cubic Al₄AsN₃ in P-43m
functional: PBEsol
conventional cell volume: 104.2 Å³
number of atoms in the cell: 8

tetragonal Cs₂AgYCl₆ in P4/mmm
functional: PBE
volume of the conventional unit cell (10 atoms): 339.7 Å³

rhombohedral Sr₂SCl₂ in R-3m
functional: rVV10
unit cell volume (hexagonal axes, 15 atoms): 444.8 Å³

tetragonal Rb₂ZnSiTe₄ in I-42m
functional: PBEsol
unit cell volume (16 atoms): 520.1 Å³
volume per atom: 32.50 Å³

α-SnSe
functional: B3LYP
unit cell volume: 267.8 Å³
number of formula units Z: 4

cubic Sr₆SnGeNF in F-43m
functional: r²SCAN0
conventional cell volume: 1095 Å³
number of formula units Z: 4
volume per atom: 27.38 Å³

tetragonal MnPb₂ in I4/mcm
functional: LDA
remark: not the ground state
volume of the unit cell (Z = 4): 258.8 Å³

Li2Cd5 in P4/mbm
functional: PBEsol
unit cell volume (14 atoms): 276.3 Å³

trigonal MgCd₂SeTe₂ in P3m1
functional: MS-PBEl
cell volume: 196.1 Å³
number of atoms in the cell: 6

triclinic RuTeCl in P1
functional: rev-vdW-DF2
conventional cell volume: 275.6 Å³
number of atoms in the cell: 12

triclinic Li₂VO₃ in P-1
functional: r²SCAN+U
unit cell volume: 102.6 Å³
number of formula units Z: 2

orthorhombic Sr₂Mg₄Bi₃Sb in Amm2
functional: PBEsol+D3(BJ)
unit cell volume (Z = 2): 563.2 Å³

CuVO3 in Cmcm
functional: PET-OMat-S (machine-learned potential)
unit cell volume: 287.0 Å³
number of atoms in the cell: 20
volume per atom: 14.35 Å³

trigonal NbSi₃C₄ in P3m1
functional: GFN1-xTB (tight binding)
volume of the conventional unit cell: 95.26 Å³
number of atoms in the cell: 8

tetragonal HfAu in P4/mmm
functional: r2SCAN
volume of the conventional unit cell: 38.20 Å³
number of atoms in the cell: 2

monoclinic SrCoF₅ in C2/c
functional: r²SCAN+U
unit cell volume (Z = 4): 442.4 Å³

trigonal InGa₃P₃Sb in P3m1
functional: PBEsol
volume of the unit cell: 187.4 Å³
number of formula units Z: 1

orthorhombic InGa₃Al₂P₆ in C222
functional: Hartree-Fock
unit cell volume (24 atoms): 531.3 Å³
volume per atom: 22.14 Å³

tetragonal Mg₂InGa in P4/mmm
functional: r²SCAN+rVV10
cell volume: 81.59 Å³
number of atoms in the cell: 4

monoclinic MgCd₂ZnS₂O₂ in Pm
functional: MACE-MPA-0 (machine-learned potential)
unit cell volume (8 atoms): 149.6 Å³

gamma-InSe in R3m
functional: rev-vdW-DF2
volume of the conventional unit cell (hexagonal axes, 12 atoms): 358.7 Å³

CaPb3 in Pm-3m
functional: r2SCAN
unit-cell volume (Z = 1): 118.6 Å³

rhombohedral MgHgZn₂Se₄ in R3m
functional: PBEsol
volume of the unit cell (hexagonal axes): 596.0 Å³
number of formula units Z: 3
volume per atom: 24.83 Å³

Mg5Se3Te2 in Imm2
functional: r2SCAN
unit-cell volume: 581.3 Å³
number of atoms in the cell: 20
volume per atom: 29.06 Å³

tetragonal CaBi in P4/mmm
functional: BEEF-vdW
unit cell volume: 64.44 Å³
number of formula units Z: 1

graftonite Fe₃(PO₄)₂
functional: r²SCAN+U
unit cell volume (52 atoms): 605.8 Å³

hexagonal Sc₄InSiN₂ in P-6m2
functional: r2SCAN
unit cell volume: 128.6 Å³
number of atoms in the cell: 8

hexagonal Nb₂IrAl₃ in P6₃/mmc
functional: r2SCAN
unit cell volume (12 atoms): 185.4 Å³
volume per atom: 15.45 Å³

orthorhombic In₃Ga₂As₃Sb₂ in F222
functional: GAM
unit-cell volume: 1252 Å³
number of atoms in the cell: 40

orthorhombic ZnSiAs₂ in Pna2₁
functional: r2SCAN
volume of the unit cell (Z = 4): 343.7 Å³
volume per atom: 21.48 Å³

hexagonal LaNiGa in P6₃/mmc
functional: r2SCAN
conventional cell volume (6 atoms): 127.9 Å³

anatase-type SnO₂ in I4₁/amd
functional: r2SCAN
cell volume (Z = 4): 163.2 Å³